amorphous silicon phosphorus oxide (P/(Si+P) = 0.26) / r²SCAN+rVV10 (remark: a learned potential made the glass; the cells have voids) / specific heat capacity in the harmonic approximation at 100 K: 0.267 J/g·K / specific heat capacity in the harmonic approximation at 150 K: 0.414 J/g·K / specific heat capacity in the harmonic approximation at 200 K: 0.538 J/g·K / specific heat capacity in the harmonic approximation at 250 K: 0.643 J/g·K / specific heat capacity in the harmonic approximation at room temperature: 0.731 J/g·K / specific heat capacity in the harmonic approximation at 400 K: 0.868 J/g·K
ilmenite-type CoMnO3 / DFT (PBEsol) / N(E) within ~0.2 eV of EF: 0.578 states/eV per atom / maximum spin magnetic moment on a single atom: 2.347 Bohr magnetons